crystal	space group	functional	remark	bulk modulus [GPa]
trigonal Sc₆Sn₂C	P3̄m1	SevenNet-0 (machine-learned potential)	-	73
cubic NaPd₃B	Pm3̄m	DFT-r2SCAN	-	130
rhombohedral Ba₂PdSe	R3̄m	DFT-PBEsol	-	35
monoclinic CaSn₅Te₆	C2/m	DFT-PBEsol	-	46
trigonal ScGaN₂	P3̄m1	DFT-PBEsol	-	217
monoclinic La₃Y₂TaN₆	C2/m	DFT-r2SCAN	-	168
Ca3SiO5	Cm	DFT-r2SCAN	-	86
CdZn2STe2	C222	PET-OMAD-S (machine-learned potential)	-	58
MgHfPd2	Fm-3m	DFT (LDA)	-	154
tetragonal YNiZnSi₂	I4̄m2	DFT-r2SCAN	-	125
monoclinic C₈H₁₀CdCl₂N₄	Pc	r2SCAN+rVV10	-	14
NaMgSb	F-43m	WC	-	35
Ti3Mo4	I4/mmm	MACE-MPA-0 (machine-learned potential)	-	183
orthorhombic NdNiSi₃	Cmmm	DFT-r2SCAN	-	122
hexagonal La₂AuZnSi₂	P6̄m2	PET-MAD-S 1.6 (machine-learned potential)	-	75
tetragonal La₃MgZn₂	P4/mmm	DFT-r2SCAN	-	43
rhombohedral BaSrNiIr	R3m	r2SCAN+rVV10	-	27
tetragonal YCo₂Ge₂	I4/mmm	DFT-r2SCAN	-	123
orthorhombic Cs₄Ni₃F₁₀	Cmce	r2SCAN+U	-	40
orthorhombic Mg₅Te₄S	Immm	DFT-r2SCAN	-	53
hexagonal SrAuP	P6₃/mmc	DFT-PBEsol	-	73
tetragonal Fe₂CuAlC	P4/mmm	DFT-r2SCAN	doubtful	178
tetragonal V₂Pd	P4/nmm	DFT-r2SCAN	-	167
rhombohedral SrZrN₂	R3̄m	DFT-r2SCAN	-	162